Computed values

Within DFT-PBEsol, Ag₃AuCd₂O₈ (space group P-1, no. 2) is found to have a unit cell volume of 172.9 Å³, a number of atoms in the cell of 14 and a volume per atom of 12.35 Å³.
Within DFT-PBE, Pd3Au5 (space group P4mm) is found to have a unit-cell volume (8 atoms) of 135.3 Å³ and a volume per atom of 16.92 Å³.
HfTiCSi (space group Pmn2₁, no. 31) was studied in DFT-PBEsol, where its volume of the unit cell (Z = 2) equals 107.7 Å³ and its volume per atom equals 13.46 Å³.
HgBH4 (space group P42/mnm) was studied in r2SCAN+rVV10, where its conventional cell volume (24 atoms) equals 284.4 Å³.
4H-ZnS was studied in MACE-MPA-0 (machine-learned potential), where its volume of the unit cell (Z = 4) equals 161.9 Å³.
Within DFT-PBEsol, TaNbC₂ (space group Ama2, no. 40) is found to have a cell volume of 362.3 Å³ and a number of formula units Z of 8.
wurtz-stannite Cu₂ZnSiS₄ was studied in DFT-r2SCAN, where its cell volume V equals 286.6 Å³ and its number of atoms in the cell equals 16.
CoCu₂Al₄ (space group C2/m, no. 12) was studied in EAM (force field) (remark: doubtful: it relaxed to a cell whose proportions differ from the given one's by over 8%), where its unit cell volume equals 204.3 Å³ and its number of formula units Z equals 2.